Computed values

Au4Bi3Sb (space group #221); r2SCAN+rVV10; Au-5d N(EF) per eV per Au atom: 0.12; Bi-6s N(EF) per eV per Bi atom: 0.020; Bi-6p N(EF) per eV per Bi atom: 0.71; Sb-5s N(EF) per eV per Sb atom: 0.029; Sb-5p N(EF) per eV per Sb atom: 0.67
LaY2Pd2AgIn3 (space group #38); DFT-r2SCAN; La-5d N(EF) per eV per La atom: 0.81; La-4f N(EF) per eV per La atom: 0.084; Y-4d N(EF) per eV per Y atom: 0.72; Pd-4d N(EF) per eV per Pd atom: 0.13; Ag-4d N(EF) per eV per Ag atom: 0.056; In-5s N(EF) per eV per In atom: 0.034